Simulation summary

r²SCAN+U+rVV10 run on ThFeCl₆ (C2/c, No. 15) finished: sizes of spin moments (with spin-orbit coupling, Fe) = 3.62 μB
r²SCAN+U run on TiInTlF₆ (Cm, No. 8) finished: energy above hull = 18 meV/atom, density = 5.41 g/cm³, formation energy with spin-orbit coupling = -2.895 eV/atom
r2SCAN run on Hf₃Ge₂ (P4/mbm, No. 127), (310) slab finished: work function = 3.93 eV
r2SCAN run on GaAlB₂O₆ (R-3, No. 148) finished: elastic constant (C11) = 495 GPa, elastic constant (C12) = 158 GPa, elastic constant (C13) = 104 GPa, elastic constant (C33) = 323 GPa, elastic constant (C44) = 105 GPa, elastic constant (C14) = 20.6 GPa
HSE06+SOC run on AgP₃Se₆ (C2, No. 5) finished: undoped conductivity over relaxation time (best conducting, 900 K) = 0.0014 ×10¹⁸ per Ω m s, undoped conductivity over relaxation time (second, 900 K) = 0.0011 ×10¹⁸ per Ω m s, undoped conductivity over relaxation time (third, 900 K) = 0.00070 ×10¹⁸ per Ω m s
r²SCAN+SOC run on Pt₉Cr₂Sb (P4/mmm, No. 123) finished: magnetic anisotropy constant = 3.29 MJ/m³, magnetic anisotropy energy = 1.9 meV per magnetic atom, magnetic anisotropy field = 20 T, magnetic hardness parameter = 4.89, bound on the energy product = 34 kJ/m³, spin magnetisation = 0.42 T
PBEsol run on AuNb₂N (Cmcm, No. 63), (150) slab finished: work function = 3.93 eV
r²SCAN+rVV10 run on orthorhombic caesium calcium iodide (Pnma, No. 62), (010) slab, terminated by CsI over I, from the bulk band edges finished: surface electron affinity = 1.16 eV
r2SCAN run on AuAg₆Pd (P4/mmm, No. 123) (remark: metallic, and in good metals electrons carry most of the heat) finished: bulk over shear modulus = 3.19, longitudinal sound speed = 3.79 km/s, transverse sound speed = 1.78 km/s, mean sound speed = 2.01 km/s, Debye temperature = 233 K, minimum lattice thermal conductivity = 0.62 W/(m K)
MACE-MPA-0 (machine-learned potential) run on BiSc₂Te (R3m, No. 160), neutral vacancy on the tellurium sublattice (V_Te), 28 atoms per supercell, pure elements as reference finished: defect formation energy = 3.63 eV
PBEsol run on NbLaBa₂O₆ (P2₁/c, No. 14), neutral vacancy on the oxygen sublattice (V_O) (site 3 of 3), 40 atoms/cell (remark: doubtful: the moment doesn't fit the electron count, so bands are partly filled on this k-mesh) finished: theoretical widest gap near the Fermi level = 2.542 eV, theoretical gap between filled and empty levels = 0.000 eV
r2SCAN run on Ca2Ag3Zn5 (P-4m2) finished: states at the Fermi level per eV per atom of its element (Ca 3d) = 0.54, states at the Fermi level per eV per atom of its element (Ag 4d) = 0.031, states at the Fermi level per eV per atom of its element (Zn 3d) = 0.006
r2SCAN run on PtNb₆Ge (Pm-3, No. 200) finished: net spin moment (with spin-orbit coupling) = 0.65 μB per formula unit
r2SCAN run on NiTi₂ (Fd-3m, No. 227) finished: site moments (Ni) = 0.04 μB
r²SCAN+rVV10 run on film of Pm-3m VTc (111) on I4₁/a barium molybdate (101) finished: shortest distance across = 1.77 Å, interface dipole = 2.55 eV
r²SCAN+rVV10 run on film of Cmce cobalt digermanide (110) on P6₃/mmc Zr₂N₂S (0001) finished: shortest distance across = 1.95 Å, interface dipole = 0.35 eV